First-principles data

PdGe13Si17P in #1 was studied in r²SCAN, where its D(EF) equals 0.14 per eV per atom.